YMoN3 [Cmcm]; r2SCAN+SOC; mean electron effective mass 0.86 electron masses
NaFeTi3O8 [Cm]; r2SCAN+U; mean electron effective mass 9.70 electron masses
LaPtSb [F-43m]; PBEsol (remark: doubtful: the gap is so narrow that the bands may be inverted); mean electron effective mass 0.03 electron masses
Li4CuOsO6 [C2]; r2SCAN; mean electron effective mass 2.50 electron masses
CaSn3PbS5 [Imm2]; r2SCAN; mean electron effective mass 0.22 electron masses
CaSbF5 [Pbcm]; r2SCAN; mean electron effective mass 0.91 electron masses
LaCu2O4 [C2/c]; r2SCAN; mean electron effective mass 1.20 electron masses
ordered BeSiP1.5Sb0.5 [C2]; sX-LDA; mean electron effective mass 0.28 electron masses
ordered Al0.5In0.5SiS3 [P312]; mBJ; mean electron effective mass 0.34 electron masses
CaLuAgS3 [C2/m]; r2SCAN; mean electron effective mass 0.43 electron masses
Ag2ScAlO4 [P2/m], 1 + 1 superlattice; HISS; mean electron effective mass 0.62 electron masses
CeV3(BO3)4 [R32]; r2SCAN+U; mean electron effective mass 36.00 electron masses
Tl3Ca2NpSe6 [C2/m]; r2SCAN+rVV10; mean electron effective mass 5.10 electron masses
BiPO4 [I41/a]; r2SCAN; mean electron effective mass 0.64 electron masses
ordered Ga0.25Al0.75As0.25Sb0.75 [P3m1]; HSE06 (remark: doubtful: the gap is so narrow that the bands may be inverted); mean electron effective mass 0.07 electron masses
RbAgAl2Br8 [P-3]; r2SCAN+rVV10; mean electron effective mass 0.37 electron masses
Mg2Cu4SiGeS6Se2 [Cm], at 20 GPa; r2SCAN; mean electron effective mass 0.43 electron masses
MgZn2O3 [Cc]; r2SCAN; mean electron effective mass 0.28 electron masses
Ti2Pt2GePb [R3m]; rSCAN; mean electron effective mass 0.99 electron masses
MgCoMn3O8 [C2/m]; r2SCAN+U; mean electron effective mass 1.30 electron masses
Al4BAs3Sb2 [Cm]; optB88-vdW; mean electron effective mass 0.28 electron masses
CSe2 [Pnma]; TASK (remark: doubtful); mean electron effective mass 1.71 electron masses
C4H6O2 [Fdd2], at 8 GPa; HSE06+D3; mean electron effective mass 1.36 electron masses
CuMg2InS4 [I-42m]; r2SCAN; mean electron effective mass 0.25 electron masses